Calculated properties

C₆H₅NO₇PbS [P1̄, no. 2] / r²SCAN+rVV10 / energy of formation -0.6 eV per atom
ScCuCaSeS₂ [Cmcm, no. 63], holes in the valence band / HSE06 with spin–orbit coupling / Seebeck coefficient at 300 K (doping 1e+18 per cm³) 494 μV/K / Seebeck coefficient at 300 K (doping 1e+19 per cm³) 301 μV/K / Seebeck coefficient at 300 K (doping 1e+20 per cm³) 144 μV/K / Seebeck coefficient at 300 K (doping 1e+21 per cm³) 55 μV/K
Cs₃RbTe₂O₆ [P3̄m1, no. 164] / r²SCAN+rVV10 / electrons per atom (filled shells, Te 5p) 2.1 / band centre from the valence band top (filled shells, Te 5p) -3.38 eV / electrons per atom (filled shells, O 2p) 5.1 / band centre from the valence band top (filled shells, O 2p) -1.47 eV
InGeNbO₆ [P4₂nm, no. 102] / DFT (r2SCAN) / elastic constant (C11) 284 GPa / elastic constant (C12) 182 GPa / elastic constant (C13) 155 GPa / elastic constant (C33) 452 GPa / elastic constant (C44) 85.3 GPa / elastic constant (C66) 209 GPa